First-principles data

Formula	Symmetry	Method	Result
Ru2SrGeAs	I4mm	r2SCAN+SOC	volume of the unit cell (Z = 2) 192.3 Å³
RuSrF6	R-3m	DFT-r2SCAN	volume of the unit cell (hexagonal axes) 317.5 Å³; number of formula units Z 3
TbNdCs2S4	P-3m1	r2SCAN+rVV10	volume of the unit cell 238.1 Å³; number of formula units Z 1; volume per atom 29.76 Å³
Sn2Mo	Fddd	DFT-PBEsol	volume of the unit cell 978.8 Å³; number of formula units Z 16
LiF2H	R-3m	DFT-r2SCAN	volume of the unit cell (hexagonal axes, 12 atoms) 98.05 Å³; volume per atom 8.171 Å³
IrYO5	C2/c	DFT-r2SCAN	volume of the unit cell 388.4 Å³; number of formula units Z 4
AlFeLa2O6	P4/mmm	CHGNet 0.3.0 (machine-learned potential)	volume of the unit cell 116.7 Å³; number of atoms in the cell 10
VSn2O6	C2/m	r2SCAN+U+rVV10	volume of the unit cell 219.2 Å³; number of formula units Z 2; volume per atom 12.18 Å³
ordered Ba0.5Ca0.5ZrO3	Imm2	DFT-r2SCAN	volume of the unit cell (20 atoms) 279.6 Å³
Hg2Mg2Ca	I4/mmm	DFT (LDA)	volume of the unit cell (10 atoms) 227.1 Å³; volume per atom 22.71 Å³
vacancy-ordered double perovskite PdCs2Cl6	Fm-3m	SevenNet-0+D3(BJ) (machine-learned potential)	volume of the unit cell 1081 Å³; number of formula units Z 4
IrZnF6	P-31c	DFT-r2SCAN	volume of the unit cell (16 atoms) 196.2 Å³
TaTiBa2O6	P4/mmm	SevenNet-l3i5 (machine-learned potential)	volume of the unit cell (10 atoms) 137.5 Å³
CdCaRb2As2	P-4m2	DFT-r2SCAN	volume of the unit cell 189.9 Å³; number of formula units Z 1
BiBO3	R-3c	DFT-r2SCAN	volume of the unit cell (hexagonal axes) 391.5 Å³; number of atoms in the cell 30
NbO4SeF	P21/c	r2SCAN+rVV10	volume of the unit cell 390.9 Å³; number of atoms in the cell 28